Cs2ScGaBr6 (space group Fm-3m) by r²SCAN+rVV10 → volume 34.8 Å³/atom